{"formula": "TcRu", "sg": "P-6m2, #187", "xc": "r2SCAN", "ratio of absorption cross-section to particle volume for a small sphere suspended in water at wavelengths of 400 to 700 nm [μm²/μm³]": 5.7, "ratio of absorption cross-section to particle volume for a small sphere suspended in water at wavelengths of 700 to 1350 nm [μm²/μm³]": 3.3}